compound  space group  case  theory  remark  result
Bi<sub>2</sub>TeO<sub>6</sub>  Cmce  zirconium dopant on a tellurium site  r2SCAN, against HSE06's band edges  -  defect's acceptor level, above the valence-band top 0.74 eV; defect's deepest level, from the nearer band edge 0.74 eV
Be<sub>4</sub>PoSe<sub>3</sub>  Pmn2<sub>1</sub>  hydrogen at an interstitial site  a hydrogen-like model (on r2SCAN+rVV10's band mass)  a hydrogen-like estimate  defect's acceptor level, above the valence-band top 0.06 eV; defect's deepest level, from the nearer band edge 0.06 eV
α-Al2O3  R-3c  Be on Al's site  r2SCAN, against HSE06's band edges  -  defect's acceptor level, above the valence-band top 2.13 eV; defect's deepest level, from the nearer band edge 2.13 eV; peak of the defect's emission 4.55 eV; defect's classical barrier to capture 3.66 eV
Ag<sub>2</sub>MgGeSe<sub>4</sub>  I-4  indium dopant on a germanium site  r2SCAN+rVV10, against HSE06's band edges  -  defect's acceptor level, above the valence-band top 0.15 eV; defect's deepest level, from the nearer band edge 0.15 eV
Na<sub>4</sub>Ag<sub>4</sub>GaAl<sub>7</sub>O<sub>16</sub>  P1  beryllium dopant on an aluminum site  r2SCAN, against HSE06's band edges  -  defect's acceptor level, above the valence-band top 1.54 eV; defect's deepest level, from the nearer band edge 1.54 eV
Mg4CdTe5  I-4  Ag on Cd's site  r2SCAN+rVV10, against HSE06's band edges  -  defect's acceptor level, above the valence-band top 0.88 eV; defect's deepest level, from the nearer band edge 0.88 eV; peak energy of the acceptor's emission 1.84 eV; defect's classical barrier to capture 3.61 eV
chalcopyrite magnesium germanium diarsenide  -  iron dopant on a germanium site  r2SCAN, against HSE06's band edges  -  defect's acceptor level, above the valence-band top 0.39 eV; defect's deepest level, from the nearer band edge 0.39 eV
zinc-blende GeSi  F-43m  Mn on Si's site  r2SCAN, against HSE06's band edges  -  defect's acceptor level, above the valence-band top 0.53 eV; defect's deepest level, from the nearer band edge 0.53 eV
Ge<sub>2</sub>As<sub>2</sub>Se<sub>5</sub>  P-3m1  iron dopant on an arsenic site  r2SCAN+rVV10, against HSE06's band edges  -  defect's acceptor level, above the valence-band top 0.06 eV; defect's deepest level, from the nearer band edge 0.29 eV
ZnTe (zinc telluride)  P6<sub>4</sub>22  arsenic dopant on a tellurium site  a hydrogen-like model (on r2SCAN+rVV10's band mass)  a hydrogen-like estimate  defect's acceptor level, above the valence-band top 0.02 eV; defect's deepest level, from the nearer band edge 0.02 eV